DFT results

* HgO [P3112]: r2SCAN+rVV10 cell volume V 100.6 Å³, number of atoms in the cell 6
* V7Ir9 [I4/mmm]: PBE cell volume V 447.0 Å³, number of atoms in the cell 32
* Heusler ScCu2Al: PBEsol cell volume V 230.7 Å³, number of formula units Z 4
* Co2NiAl [I-4m2, tetragonal]: r2SCAN cell volume V 91.36 Å³, number of formula units Z 2, volume per atom 11.42 Å³